[r²SCAN] zinc-blende GaAs (space group F4̄3m), complex formed by the Ga vacancy and a N-for-As substitution (remark: v_Ga can rearrange into a lower defect): pair binding energy for (N(As)–V(Ga))⁻¹ formed from N(As)⁰ + V(Ga)⁻¹ (positive = bound) = 0.37 eV, pair binding energy for (N(As)–V(Ga))⁻² formed from N(As)⁰ + V(Ga)⁻² (positive = bound) = 0.45 eV, pair binding energy for (N(As)–V(Ga))⁻³ formed from N(As)⁰ + V(Ga)⁻³ (positive = bound) = 0.48 eV
[PBE0] beta-Ga₂O₃, complex formed by a N-for-O substitution and a F-for-O substitution: pair binding energy for (F(O)–N(O))⁺² formed from F(O)⁺¹ + N(O)⁺¹ (positive = bound) = -0.35 eV, pair binding energy for (F(O)–N(O))⁺¹ formed from F(O)⁺¹ + N(O)⁰ (positive = bound) = 0.06 eV, pair binding energy for (F(O)–N(O))⁰ formed from F(O)⁺¹ + N(O)⁻¹ (positive = bound) = 0.73 eV
[r²SCAN] cubic Y₂O₃, complex formed by the O vacancy and a N-for-O substitution (remark: N_O–v_O(+5) may not be converged): pair binding energy for (N(O)–V(O))⁺⁵ formed from N(O)⁺³ + V(O)⁺² (positive = bound) = -1.25 eV
[r²SCAN] cubic Sc₂O₃, complex formed by the Sc vacancy and a F-for-O substitution (remark: the host may rearrange around F_O–v_Sc(+1)): pair binding energy for (F(O)–V(Sc))⁺¹ formed from F(O)⁺¹ + V(Sc)⁰ (positive = bound) = 0.82 eV
[r²SCAN] HfZrO₄ (space group Pc), complex formed by an Y-for-Hf substitution and an Y-for-Hf substitution, atomically ordered alloy: pair binding energy for (Y(Hf)–Y(Hf))⁰ formed from Y(Hf)⁰ + Y(Hf)⁰ (positive = bound) = -0.03 eV, pair binding energy for (Y(Hf)–Y(Hf))⁻² formed from Y(Hf)⁻¹ + Y(Hf)⁻¹ (positive = bound) = -0.18 eV
[PBE0] baddeleyite-type HfO₂, complex formed by a Li interstitial and a S-for-O substitution (remark: S_O–Li_i(+7) may not be converged; the host may rearrange around S_O–Li_i(+7); the host may rearrange around S_O(+6); S_O(+6) may not be converged; a level of S_O–Li_i may be missing): pair binding energy for (S(O)–Liᵢ)⁺⁷ formed from S(O)⁺⁶ + Liᵢ⁺¹ (positive = bound) = -1.19 eV
[HSE] c-Si, complex formed by a substitutional Sn impurity and a substitutional Au impurity: pair binding energy for EF at the VBM (positive = bound) = 0.41 eV, pair binding energy for EF at midgap (positive = bound) = 0.25 eV, pair binding energy for EF at the CBM (positive = bound) = 0.19 eV, pair binding energy for neutral pair from neutral constituents (positive = bound) = 0.25 eV
[HSE] sapphire (Al₂O₃), complex formed by the Al vacancy and a Ca-for-Al substitution (remark: Ca_Al–v_Al(0) can rearrange into a lower defect; Ca_Al–v_Al can rearrange into a lower defect; v_Al can rearrange into a lower defect): pair binding energy for neutral pair from neutral constituents (positive = bound) = 1.64 eV
[HSE] ZrSiO4 (space group I41/amd), F on O's site next to Y on Zr's site: pair binding energy for (F(O)–Y(Zr))⁺¹ formed from F(O)⁺¹ + Y(Zr)⁰ (positive = bound) = 0.30 eV, pair binding energy for (F(O)–Y(Zr))⁰ formed from F(O)⁺¹ + Y(Zr)⁻¹ (positive = bound) = 0.56 eV
[HSE] zinc-blende SiGe (space group F4̄3m), complex formed by the Si vacancy and a P-for-Ge substitution, atomically ordered alloy: pair binding energy for (P(Ge)–V(Si))⁺¹ formed from P(Ge)⁺¹ + V(Si)⁰ (positive = bound) = 0.74 eV, pair binding energy for (P(Ge)–V(Si))⁰ formed from P(Ge)⁺¹ + V(Si)⁻¹ (positive = bound) = 0.99 eV, pair binding energy for (P(Ge)–V(Si))⁻¹ formed from P(Ge)⁺¹ + V(Si)⁻² (positive = bound) = 1.39 eV, pair binding energy for (P(Ge)–V(Si))⁻² formed from P(Ge)⁺¹ + V(Si)⁻³ (positive = bound) = 1.59 eV
[HSE] wurtzite GaN (space group P63mc), Zn on Ga's site next to a vacancy of Ga (remark: Zn_Ga–v_Ga can rearrange into a lower defect): pair binding energy for (Zn(Ga)–V(Ga))⁻¹ formed from Zn(Ga)⁻¹ + V(Ga)⁰ (positive = bound) = 0.09 eV, pair binding energy for (Zn(Ga)–V(Ga))⁻² formed from Zn(Ga)⁻¹ + V(Ga)⁻¹ (positive = bound) = -0.16 eV, pair binding energy for (Zn(Ga)–V(Ga))⁻³ formed from Zn(Ga)⁻¹ + V(Ga)⁻² (positive = bound) = -0.53 eV